Computed values

| Formula | Space group | Functional | Result |
|---|---|---|---|
| CsTl2TaO4 | Imm2 | r2SCAN | distance to the next valence band 0.37 eV |
| Ca$_{4}$Ag$_{3}$Au | Pmm2, #25 | r2SCAN | bulk modulus 42 GPa |